compound, space group, system, functional, result
eulytite (bismuth orthosilicate), -, -, r²SCAN, mean surface energy of the equilibrium shape 0.87 J/m²; flatness of the equilibrium shape 1; elongation of the equilibrium shape 1; sphericity of the equilibrium shape 0.93; formation energy of a 5 nm particle -2.079 eV per atom
Ca5PdAg2, Pbam, -, r²SCAN, permittivity at 633 nm (ε1) -10; permittivity at 633 nm (ε2) 7.6
Ru2B, P63/mmc, (10-10) surface, r²SCAN, work function 4.81 eV
Ca2NiP2, C2/m, -, r²SCAN, interband ε2 (0.5 eV) 6.8; interband ε2 (0.75 eV) 11; interband ε2 (1 eV) 9.6; interband ε2 (1.25 eV) 7.7; interband ε2 (1.5 eV) 12; interband ε2 (2 eV) 10
CsZrPS5, P-1, -, r2SCAN+rVV10, elastic constant (C11) 16.6 GPa; elastic constant (C12) 6.2 GPa; elastic constant (C13) 6.6 GPa; elastic constant (C22) 56.1 GPa; elastic constant (C23) 9.1 GPa; elastic constant (C33) 33.2 GPa
NaPrTe2, Fd-3m, "I_Te, growth conditions most conducive to defect formation", r2SCAN+rVV10 with HSE06 band edges, formation energy with Fermi level at valence band top (charge +1) -1.04 eV; formation energy with Fermi level at valence band top (charge 0) 0.56 eV
MoSi2-type TaNi2, -, -, r²SCAN, quadrupole coupling size (Ni) 8.99 MHz; highest NQR line (Ni) 4.50 MHz
Ba2Sc2(B2O5)(BO3)2, C2/c, -, r²SCAN, elastic constant (C44) 14.9 GPa; elastic constant (C55) 49.2 GPa; elastic constant (C66) 47.3 GPa; elastic constant (C15) -12.3 GPa; elastic constant (C25) -25.6 GPa; elastic constant (C35) -2.3 GPa